First-principles data

| Crystal | Space group | Case | Theory | Remark | ΔE_f [eV] |
|---|---|---|---|---|---|
| CaCuSb | P63/mmc | neutral H interstitial (H_i), 24-atom cell, from the pure elements | PBEsol | - | 0.2 |
| ZnPo | F-43m | neutral Po vacancy, 32-atom cell, Po-rich | PBEsol | - | 2.6 |
| Sn3Ge9Si2 | P1 | neutral Ge vacancy (site 2 of 9), 28-atom cell, from the pure elements | TPSS | doubtful: it includes the strain energy of another functional's geometry | 1.4 |
| CTa2 | Pnnm | neutral missing C atom (V_C), C-rich | r²SCAN | - | 3.0 |
| Ag2Cu5Al5 | P3m1 | neutral Cu-on-Al antisite (site 5 of 5), 48-atom cell, from the pure elements | MACE-MPA-0 (machine-learned potential) | - | -0.2 |
| ordered PtSSe0.8Te0.2 | P3m1 | neutral O interstitial (O_i), 45-atom cell, from the pure elements | rVV10 | - | -1.0 |
| AlFe2Zn | I4/mmm | neutral missing Fe atom (V_Fe), 36-atom cell, from the pure elements | PBEsol | - | 1.1 |
| BaGe4Rh6 | P-6m2 | neutral missing Rh atom (V_Rh) (5-fold site), 33-atom cell, from the pure elements | r2SCAN+D3(BJ)-ATM | - | 2.0 |
| N4Sc5 | R-3m | neutral missing Sc atom (V_Sc) (site 1 of 3), 36-atom cell, N-rich | SevenNet-0 (machine-learned potential) | - | 2.5 |
| ordered CuGa0.5Al0.5Se2 | P2221 | neutral missing Se atom (V_Se), Se-rich | r²SCAN | - | 2.9 |
| ordered Hg0.5Cd0.5Te0.5S0.5 | R3m | neutral missing S atom (V_S), S-rich | r2SCAN+rVV10 | - | 1.9 |
| ordered Sc0.25Ga0.75N | Cm | neutral missing Sc atom (V_Sc), Sc-rich | r²SCAN | - | 9.4 |